Computed values

Compound	Symmetry	Case	Functional	Thermoelectric power (TEP) at 600 K with doping of 1e+18 per cubic centimetre [μV/K]	Thermoelectric power (TEP) at 600 K with doping of 1e+19 per cubic centimetre [μV/K]	Thermoelectric power (TEP) at 600 K with doping of 1e+20 per cubic centimetre [μV/K]	Thermoelectric power (TEP) at 600 K with doping of 1e+21 per cubic centimetre [μV/K]
hexagonal Ba3Ti3O6(BO3)2	P-62m, No. 189	n-type conduction	r2SCAN + SOC	-644	-446	-253	-74